Calculated properties

orthorhombic TaSi$_{3}$CGe$_{3}$ in Pmm2 by GFN1-xTB (tight binding) -> unit-cell volume (8 atoms) 124.2 Å³
triclinic Ni$_{8}$Pt$_{6}$Zn in P$\bar{1}$ by r²SCAN -> unit-cell volume (Z = 1) 192.2 Å³
triclinic BaCaGe$_{4}$O$_{10}$ in P1 by GGA-PBEsol -> unit-cell volume 192.8 Å³, number of formula units Z 1, volume per atom 12.05 Å³
rhombohedral CuTiNS in R$\bar{3}$m by GGA-PBEsol -> unit-cell volume (hexagonal axes) 299.5 Å³, number of formula units Z 6, volume per atom 12.48 Å³
trigonal Zn$_{3}$Hg$_{3}$S$_{4}$Te$_{2}$ in P3m1 by Stillinger-Weber (force field) -> unit-cell volume (Z = 1) 297.4 Å³
Pb4HgSTe4 in R3m by r²SCAN -> unit-cell volume (hexagonal axes, 30 atoms) 952.5 Å³, volume per atom 31.75 Å³
trigonal MgZnTe$_{2}$ in P3m1 by PBE+D3 -> unit-cell volume 122.7 Å³, number of formula units Z 1, volume per atom 30.68 Å³
rhombohedral Ni$_{4}$AlSi$_{3}$ in R3 by GGA-PBEsol -> unit-cell volume (hexagonal axes, Z = 3) 270.2 Å³